First-principles data

## Ag$_{6}$W$_{3}$O$_{8}$(TeO$_{3}$)$_{4}$ [No. 15], $\mathrm{Mn_{Te}}$, Wyckoff position 8f (0.08, 0.36, 0.04)
r2SCAN with HSE06 band edges results
ZPL (e⁻ capture at q = 0): 2.15 eV
Franck-Condon shift d$_{FC}$ for capture of an electron by a center of charge 0: 1.12 eV
mean phonon energy of the q → q − 1 electron-capture transition with q = 0: 61 meV
luminescence peak if a centre of charge 0 captures an electron radiatively: 1.03 eV
emission FWHM at 300 K for electron capture in charge state 0: 0.68 eV

## ZrSnS$_{3}$ [No. 62], $\mathrm{Sn_{Zr}}$
r2SCAN+rVV10 with HSE06 band edges results
ZPL (h⁺ capture at q = -1): 1.24 eV
E$_{rel}$ (h⁺ capture at q = -1): 0.36 eV
avg. phonon energy (h⁺ capture at q = -1): 28 meV
lower bound on the HR factor for hole capture at charge -1: 13.0
classical barrier for nonradiative hole capture in charge state -1: 0.52 eV
luminescence band maximum for radiative capture of a hole by the defect with charge -1: 0.87 eV